hafnon (HfSiO4), vacancy on the O sublattice (VO) / HSE06 / free-to-bound emission linewidth at 300 K (electron capture in charge state +1): 0.80 eV